First-principles data

DFT (PBEsol) run on Zr4AlCN4 (space group Imm2) finished: cell volume (Z = 2) = 229.6 Å³, volume per atom = 11.48 Å³
r2SCAN+rVV10 run on litharge (lead(II) oxide) finished: conventional cell volume (Z = 2) = 79.32 Å³, volume per atom = 19.83 Å³
r2SCAN meta-GGA run on rhombohedral Ta₂Co₃Ni (space group No. 166) finished: volume of the unit cell (hexagonal axes) = 230.9 Å³, number of formula units Z = 3, volume per atom = 12.83 Å³
vdW-DF-C09 run on monoclinic Ga₄TeSeS₂ (space group No. 8) finished: cell volume = 394.9 Å³, number of formula units Z = 2, volume per atom = 24.68 Å³